Q: What does r2SCAN+rVV10 give for orthorhombic RbO(011)/cubic AlP(100)?
A: The separation work is 0.576 J/m^2, the minimum interfacial distance is 1.76 Å and the interface dipole Δ is -2.34 eV.